DFT results

Compound, Symmetry, System, Theory, Remark, Result, experimental value
(20-21) trigonal Mn2SrSb2 surface, P-3m1, "a half-occupied layer of Sr termination above Mn, from the bulk band edges", DFT-HSE06, -, surface electron affinity 2.66 eV, -
trigonal ZrTaSTe3, P3m1, -, r²SCAN+rVV10, -, density of electronic states g(E) within roughly 0.2 eV on either side of the Fermi level 0.613 states/eV per atom; Hill shear modulus 21.94 GPa; VRH Young's modulus 53.72 GPa; elastic stiffness coefficient c11 91.88 GPa; elastic stiffness coefficient c12 20.21 GPa; elastic stiffness coefficient c13 13.74 GPa, -
monoclinic tin hypothiodiphosphate, C2/m, -, r²SCAN+rVV10, -, electron mass parallel to the b-axis 0.37 m_e; effective mass of electrons at an angle of 13° to the crystallographic a axis 0.43 m_e; electron effective mass at 13° from c* 0.83 m_e, -
monoclinic TaFeCa2O6, P21/c, -, r²SCAN+U, -, log-log slope of magnetic moment versus volume 0.04; inverse volume compressibility 177 GPa, -
cadmium(II) telluride, -, r2SCAN+rVV10 optimized structure, "r²SCAN+rVV10 with independent particles and HSE06's gap, where absorption reaches 1 per μm", -, calculated optical bandgap (Eg^opt) 1.61 eV, band gap = 1.56 eV (0 K)
ZnVO3, Cmcm, at 300 K, r²SCAN+U, -, κL 6.6 W/(m·K); lattice thermal conductivity κl in the absence of isotopic disorder 6.7 W/(m·K); lattice thermal conductivity of a polycrystal with 100 nm grains 4.5 W/(m·K); phonon thermal diffusivity 3.0 mm²/s; ρc_v 2.24 MJ/(m³ K); mode-heat-capacity-weighted average anharmonic linewidth as a percentage of frequency 3.9, -
orthorhombic InLa2Si2, Pbam, -, r²SCAN+rVV10, -, volumetric mass density 5.89 g/cm³; decomposition energy ΔEd (compound minus competing phases) -18 meV per atom; cohesive energy 4.93 eV atom⁻¹; DOS at the Fermi level 0.35 per eV per atom, -
a-S56Sb44, -, -, r²SCAN+rVV10, a learned potential made the glass; this method failed its lab check; its conductivities tend to be low, harmonic (Allen-Feldman) thermal conductivity at 600 K 0.214 W/(m·K), -
MgSnFeF6, C2, "(100) surface, 10.5 Å film", HSE12s, doubtful: it includes the strain energy of another functional's geometry, surface energy γ 0.32 J m⁻², -
hexagonal Sn3Ti5, P63/mcm, -, DFT-r2SCAN, -, mean force-constant self-term for Ti 132 N/m; mean force-constant self-term for Sn 178 N/m, -
rhombohedral SrMnC2O6, R-3, -, r²SCAN+U, -, shear modulus 30.3 GPa; E-modulus 81.4 GPa; ν 0.34; volumetric mass density 3.59 g/cm³; inverse volume compressibility 81.3 GPa; universal anisotropy index A^U 2.5, -
trigonal Al8LaSr3, P3m1, -, DFT-r2SCAN, -, imaginary dielectric function ε2 (interband only) at 0.5 eV 88; imaginary dielectric function ε2 (interband only) at 0.75 eV 61; imaginary dielectric function ε2 (interband only) at 1 eV 32; imaginary dielectric function ε2 (interband only) at 1.25 eV 25; imaginary dielectric function ε2 (interband only) at 1.5 eV 24; imaginary dielectric function ε2 (interband only) at 2 eV 19, -
triclinic K2Zn(H2P2O7)2·2H2O, P-1, "point defect Cl(O), most favourable growth environment for this defect, position 2i, (x, y, z) = (0.05, 0.21, 0.77)", r²SCAN with HSE06 band edges, -, energy of defect formation with the Fermi level at the gap centre 1.50 eV, -
monoclinic Pu3AlRb2O12, C2/m, -, r²SCAN+U, -, number of 4p electrons per rubidium atom in filled states 6.0; centroid of the occupied Rb 4p PDOS (E_VBM = 0) -9.52 eV; number of 3p electrons per aluminum atom in filled states 0.6; centroid of the occupied Al 3p PDOS (E_VBM = 0) -4.48 eV; number of 6d electrons per plutonium atom in filled states 1.6; centroid of the occupied Pu 6d PDOS (E_VBM = 0) -3.51 eV, -
tetragonal ordered Ba0.8Ca0.2F2, I4/m, free holes, r²SCAN with spin–orbit coupling, "The holes are so heavy that they may hop rather than move in bands, which the calculation assumes", thermoelectric power at 300 K and a carrier density of 1e+18 cm⁻³ 817 uV/K; thermoelectric power at 300 K and a carrier density of 1e+19 cm⁻³ 618 uV/K; thermoelectric power at 300 K and a carrier density of 1e+20 cm⁻³ 420 uV/K; thermoelectric power at 300 K and a carrier density of 1e+21 cm⁻³ 221 uV/K, -
trigonal ordered AlAs0.5Sb0.5, P3m1, "point defect V(Sb)[0] (site 1 of 2), simulation box of 32 atoms", DFT-PBEsol, doubtful, net spin magnetisation per cell 0.445 Bohr magnetons; largest atomic spin magnetic moment 0.057 Bohr magnetons, -
tetragonal SnBa4Sb4, P42/nmc, -, r²SCAN+rVV10, -, electric field gradient (EFG) Vzz at barium nuclei -3.90 ×10²¹ V/m²; EFG asymmetry (Ba) 0.37; unsigned quadrupole coupling constant (QCC) of Ba 22.2 MHz; highest zero-field quadrupole resonance frequency of the Ba nuclei 11.4 MHz; electric field gradient (EFG) Vzz at tin nuclei 0.099 ×10²¹ V/m²; EFG asymmetry (Sn) 0.00, -
rhombohedral PbCdLi6, R-3m, -, DFT-r2SCAN, -, imaginary dielectric function ε2 (interband only) at 3 eV 11; imaginary dielectric function ε2 (interband only) at 5 eV 3.7, -
defect chalcopyrite zinc indium selenide, -, -, r²SCAN+rVV10 and r²SCAN, -, C11 53.5 GPa; C12 32.9 GPa; C13 29.8 GPa; C33 54.7 GPa; C44 27.7 GPa; C66 31.8 GPa, -
trigonal silicon dioxide, P3221, "Ag(i) diffusion, α-quartz, 1+ charge state", DFT-HSE06, -, barrier to migration in the [0 0 1] direction 0.06 eV, -
tetragonal IrRhLa2B2N2, P-4m2, -, DFT-r2SCAN, -, λe-ph 0.26; share of the total EPC constant due to the three lowest-frequency phonon branches 22 %; superconducting Tc 0.00 K; superconducting Tc from anisotropic theory 0.00 K; γ (with electron-phonon mass enhancement) 4.3 mJ/(K² mol of formula units); total density of states at EF (spin up + spin down) 0.18 per eV per atom, -
monoclinic Au2IrSr8, C2/m, -, r²SCAN+rVV10, -, plasma frequency ωp 2.22 eV; square root of the mean-square Fermi velocity 3.44 ×10⁵ m/s; ρ·λ 36.6 ×10⁻¹⁶ Ω m²; smallest principal plasma frequency 1.91 eV; max. plasma freq. 2.44 eV; ρλ product along the best axis 31.7 ×10⁻¹⁶ Ω m², -
orthorhombic GaRhY, Pnma, -, DFT-r2SCAN, "metallic, and in good metals electrons carry most of the heat", electron thermal conductivity ke at 300 K (WF law) 15 W/(m·K); ratio of bulk to shear moduli (K/G) 4.05; longitudinal sound velocity vL 4.52 km/s; S-wave velocity VS 1.95 km/s; mean sound velocity vm 2.20 km/s; Debye characteristic temperature 246 K; κ_min 0.66 W/(m·K), -
cubic Co21W2B6, Fm-3m, -, DFT-r2SCAN, -, net spin moment μS from a spin-orbit calculation 24.38 μB per formula unit, -
Sr3Te2S, P-3m1, -, r²SCAN+rVV10 and r²SCAN, -, effective LO phonon energy ħω_LO 25 meV, -
cubic ZrO2 (111)/Cu2O (111) junction, -, -, r²SCAN+rVV10 with HSE06 band edges, -, VBM of ZrO2 relative to Cu2O -2.29 eV; CBM of ZrO2 relative to Cu2O 0.76 eV, -
tetragonal GaRh5Ca2Si2, P4/mbm, -, DFT-r2SCAN, -, imaginary dielectric function ε2 (interband only) at 0.5 eV 38; imaginary dielectric function ε2 (interband only) at 0.75 eV 30; imaginary dielectric function ε2 (interband only) at 1 eV 35; imaginary dielectric function ε2 (interband only) at 1.25 eV 27; imaginary dielectric function ε2 (interband only) at 1.5 eV 21; imaginary dielectric function ε2 (interband only) at 2 eV 18, -
cubic ZnSrBaTeO6, F-43m, -, LDA+U, -, atomic volume 12.5 A^3/atom, -
monoclinic Zn6Au2Pd, C2/m, -, DFT-r2SCAN, -, ρ × λ (worst axis) 17.1 ×10⁻¹⁶ Ω m², -
rhombohedral Co15Cr2Y2, R-3m, -, DFT-r2SCAN, -, plasma frequency ωp 2.62 eV; square root of the mean-square Fermi velocity 2.00 ×10⁵ m/s; ρ·λ 18.7 ×10⁻¹⁶ Ω m²; smallest principal plasma frequency 2.38 eV; max. plasma freq. 3.05 eV; ρλ product along the best axis 14.5 ×10⁻¹⁶ Ω m², -
cubic FeCuSr2O6, Fm-3m, -, DFT-HSE06, -, magnitude of the largest Fe magnetic moment within atomic spheres 3.39 Bohr magnetons; magnitude of the largest O magnetic moment within atomic spheres 0.14 Bohr magnetons, -
rhombohedral La8P3NTe4, R-3m, -, r²SCAN+rVV10, -, imaginary dielectric function ε2 (interband only) at 0.5 eV 13; imaginary dielectric function ε2 (interband only) at 0.75 eV 11; imaginary dielectric function ε2 (interband only) at 1 eV 9.1; imaginary dielectric function ε2 (interband only) at 1.25 eV 6.9; imaginary dielectric function ε2 (interband only) at 1.5 eV 3.8; imaginary dielectric function ε2 (interband only) at 2 eV 2.5, -